Calculated properties

We ran hybrid DFT (HSE06) on monoclinic Zn3Al3Sb2AsSe3 (Cm) and found that its ρ_calc is 4.568 g cm⁻³, its mean nearest-neighbour (NN) spacing is 2.486 Å, its a is 7.206 Å, its lattice parameter b is 12.49 Å, its unit-cell parameter c is 7.140 Å and its conventional-cell β is 109.6 deg.
We ran r²SCAN+rVV10 on amorphous As43Ge27Te30 (remark: a learned potential made the glass; its conductivities tend to be high) and found that its Cahill-Pohl minimum thermal conductivity at 300 K is 0.32 W/(m K), its high-temperature limit of the Cahill-Pohl minimum thermal conductivity is 0.33 W/(m K), its vL is 2.63 km s⁻¹ and its transverse sound velocity vt is 1.46 km s⁻¹.
When monoclinic CmIO5 (C2/c) is calculated with DFT (r2SCAN), the enthalpy of formation is -1.47 eV/atom.
We ran DFT (r2SCAN) on monoclinic W9C (C2/m) and found that its ρ_calc is 18.68 g cm⁻³, its energy relative to the most stable decomposition products is 65 meV per atom, its cohesive energy per atom is 7.90 eV/atom and its total DOS at the Fermi energy is 0.36 per eV per atom.
When Sc4CoNi2Au (R-3m) is calculated with DFT (r2SCAN), the Fermi-level density of states g(EF) in the presence of SOC is 0.53 per eV per atom.
When triclinic C16H12HgN6O4 (P-1) is calculated with r²SCAN+rVV10, the N 2p orbital occupancy per atom is 3.2, the VBM-referenced center of mass of the occupied N 2p partial DOS is -4.72 eV, the H 1s orbital occupancy per atom is 0.7 and the VBM-referenced center of mass of the occupied H 1s partial DOS is -5.86 eV.
We ran r²SCAN+rVV10 on monoclinic Rb2K3LiI6 (C2/m) and found that its electric field gradient Vzz at Rb is 1.06 ×10²¹ V/m², its rubidium electric field gradient (EFG) asymmetry parameter is 0.24, its size of the Rb NMR quadrupolar coupling CQ is 3.43 MHz, its frequency of the uppermost Rb NQR line is 1.73 MHz, its electric field gradient Vzz at Li is -0.025 ×10²¹ V/m² and its lithium electric field gradient (EFG) asymmetry parameter is 0.27.
When Ti2NbN3 (Immm) is calculated with PET-OMat-S (machine-learned potential), the incompressibility is 280 GPa.
When Li3NbO4 (I-43m) is calculated with hybrid DFT (HSE06), the calculated direct band gap is 5.51 eV and the calculated band gap including spin-orbit coupling is 5.50 eV.
When hexagonal Sc2SbTe (P63/mmc) is calculated with DFT (r2SCAN), the volume is 25.6 Å3/atom.
We ran Ziman's formula (on r²SCAN's electron-phonon coupling, with PBEsol's spin-orbit correction) on rhombohedral HfTa3C4 (R-3m) (spin-orbit: if heavy) and found that its r2SCAN phonon-limited temperature coefficient of resistivity α at 300 K with any correction for spin-orbit coupling is 0.403 % per K.
We ran DFT (r2SCAN) on tetragonal FeCoPt2 (P4/mmm) and found that its electric field gradient Vzz at Fe is -1.81 ×10²¹ V/m², its iron electric field gradient (EFG) asymmetry parameter is 0.00, its electric field gradient Vzz at Co is -4.37 ×10²¹ V/m², its cobalt electric field gradient (EFG) asymmetry parameter is 0.00, its size of the Co NMR quadrupolar coupling CQ is 44.4 MHz and its frequency of the uppermost Co NQR line is 9.52 MHz.